We ran DFT (r2SCAN) on Ag2Ca3In7 [R-3m, rhombohedral] and found that its energy above hull is 95 meV/atom, its cohesive energy is 2.77 eV/atom, its states at Fermi level is 0.36 per eV per atom, its unenhanced Sommerfeld coefficient is 10.2 mJ/(mol K²) and its density is 6.25 g/cm³.

We ran r²SCAN+rVV10 on CuCdCl4·4H2O [P-1] and found that its vibrational entropy (50 K) is 45 J/(mol K), its vibrational entropy (100 K) is 122 J/(mol K), its vibrational entropy (200 K) is 257 J/(mol K), its vibrational entropy (298 K) is 360 J/(mol K), its vibrational entropy (600 K) is 574 J/(mol K) and its vibrational entropy (1000 K) is 754 J/(mol K).

When CdAlAsTe [R3m] is calculated with DFT (r2SCAN), the entropy at 298.15 K is 147.48 J/(mol K).

We ran PBEsol+DMFT on Cs2NiRhS4 [P2/c, monoclinic] (-2% strain applied along the [010] axis) and found that its electronic heat capacity coefficient γ is 30.688 mJ/(mol K²).

When breyite (CaO3Si) [P-1, triclinic] is calculated with DFT (r2SCAN), the vibrational entropy (50 K) is 4.0 J/(mol K), the vibrational entropy (100 K) is 18.0 J/(mol K), the vibrational entropy (200 K) is 52.0 J/(mol K), the vibrational entropy (298 K) is 82.0 J/(mol K), the vibrational entropy (600 K) is 151.0 J/(mol K) and the vibrational entropy (1000 K) is 209.5 J/(mol K). In experiments on CaO3Si (P-1), the standard entropy is 82 J/(mol K) (β, wollastonite, triclinic, 298 K).

When MoSi7Se8S7F [P1] is calculated with a learned potential, harmonic, at constant volume, without any electrons' part, on a structure that the potential relaxed and DFT didn't, the harmonic heat capacity at 298 K by a learned potential is 506 J/(mol K).

We ran PBEsol+DMFT on Co2GeNi2Si [P4mm, tetragonal] and found that its electronic heat capacity coefficient γ is 25.998 mJ/(mol K²).

When Al3Rh2Y [P6/mmm, hexagonal] is calculated with DFT (r2SCAN), the energy above hull is 57 meV/atom, the cohesive energy is 5.23 eV/atom, the states at Fermi level is 0.57 per eV per atom, the unenhanced Sommerfeld coefficient is 8.04 mJ/(mol K²) and the density is 6.13 g/cm³.

When Au3PdSc4 [Pmmm, orthorhombic] is calculated with DFT (r2SCAN), the energy above hull is 7 meV/atom, the cohesive energy is 4.68 eV/atom, the states at Fermi level is 0.62 per eV per atom, the unenhanced Sommerfeld coefficient is 11.68 mJ/(mol K²), the density is 9.58 g/cm³ and the formation energy with spin-orbit coupling is -0.891 eV/atom.

We ran DFT (r2SCAN) on Bi2Cu5B4O14 [P-1] and found that its vibrational entropy (50 K) is 48 J/(mol K), its vibrational entropy (100 K) is 142 J/(mol K), its vibrational entropy (200 K) is 325 J/(mol K), its vibrational entropy (298 K) is 478 J/(mol K), its vibrational entropy (600 K) is 818 J/(mol K) and its vibrational entropy (1000 K) is 1108 J/(mol K).

When Ba2RhPdGa [P4/nmm] is calculated with PBEsol+DMFT, the electronic heat capacity coefficient γ is 6.890 mJ/(mol K²).

When Nb6W [R-3, rhombohedral] is calculated with PBEsol+DMFT, the electronic heat capacity coefficient γ is 21.504 mJ/(mol K²).

When a-Ge5Se10Te85 is calculated with r²SCAN+rVV10 (remark: a learned potential made the glass), the vibrational entropy at 300 K is 6.12 k_B per atom and the zero-point energy is 17.3 meV/atom.

We ran DFT (r2SCAN) on InPPd6Sr2 [Pmmn, orthorhombic] and found that its energy above hull is 69 meV/atom, its cohesive energy is 4.09 eV/atom, its states at Fermi level is 0.37 per eV per atom, its unenhanced Sommerfeld coefficient is 8.8 mJ/(mol K²) and its density is 7.64 g/cm³.

We ran DFT (r2SCAN) on N3Sr3W [Cmcm, orthorhombic] and found that its energy above hull is 70 meV/atom, its cohesive energy is 4.90 eV/atom, its states at Fermi level is 0.34 per eV per atom, its unenhanced Sommerfeld coefficient is 5.60 mJ/(mol K²), its density is 5.93 g/cm³ and its formation energy with spin-orbit coupling is -0.938 eV/atom.

When NbSe [P63/mmc] is calculated with PBEsol+DMFT, the electronic heat capacity coefficient γ is 4.520 mJ/(mol K²).

We ran DFT (r2SCAN) on BNbRu [P-62m, hexagonal] and found that its energy above hull is 51 meV/atom, its cohesive energy is 6.89 eV/atom, its states at Fermi level is 0.55 per eV per atom, its unenhanced Sommerfeld coefficient is 3.93 mJ/(mol K²) and its density is 9.26 g/cm³.

We ran DFT (r2SCAN) on Ca6O8Pt [Fm-3m, cubic] and found that its isochoric heat capacity (50 K) is 30 J/(mol K), its isochoric heat capacity (100 K) is 112 J/(mol K), its isochoric heat capacity (200 K) is 244 J/(mol K), its isochoric heat capacity (298 K) is 304 J/(mol K), its isochoric heat capacity (600 K) is 354 J/(mol K) and its isochoric heat capacity (1000 K) is 368 J/(mol K).

When CaAlGe [P-6m2] is calculated with DFT (r2SCAN), the energy above hull is 42 meV/atom, the cohesive energy is 3.71 eV/atom, the states at Fermi level is 0.33 per eV per atom, the unenhanced Sommerfeld coefficient is 2.31 mJ/(mol K²) and the density is 3.39 g/cm³.

We ran DFT (r2SCAN) on InO6Sr2Te [P2_1/c, monoclinic] and found that its energy above hull is 102 meV/atom, its cohesive energy is 4.70 eV/atom, its states at Fermi level is 0.14 per eV per atom, its unenhanced Sommerfeld coefficient is 3.4 mJ/(mol K²), its density is 6.12 g/cm³ and its formation energy with spin-orbit coupling is -2.158 eV/atom.

When Lu2ZrO5 [Cmcm] is calculated with r²SCAN, quasi-harmonic to first order, at constant pressure, with the electrons' part, if any, the heat capacity at constant pressure at 300 K by r2SCAN is 158.4 J/(mol K).

We ran PBEsol+DMFT on Ag3Co2Cu [P3m1, trigonal] and found that its electronic heat capacity coefficient γ is 124.14 mJ/(mol K²).

When Ge2Y [Cmcm, orthorhombic] is calculated with DFT (r2SCAN), the energy above hull is 33 meV/atom, the cohesive energy is 4.61 eV/atom, the states at Fermi level is 0.43 per eV per atom, the unenhanced Sommerfeld coefficient is 3.00 mJ/(mol K²) and the density is 6.03 g/cm³.

We ran PBEsol+DMFT on BaO2Rh [Cmcm, orthorhombic] and found that its electronic heat capacity coefficient γ is 6.804 mJ/(mol K²).